Calculated properties

monoclinic MgAu8Al2 (space group C2/m) by r2SCAN → interband ε2 at 0.5 eV 105, interband ε2 at 0.75 eV 73, interband ε2 at 1 eV 55, interband ε2 at 1.25 eV 37, interband ε2 at 1.5 eV 26, interband ε2 at 2 eV 16
huntite-type YFe3(BO3)4 (space group R32) by HSE06 → calculated energy gap 3.78 eV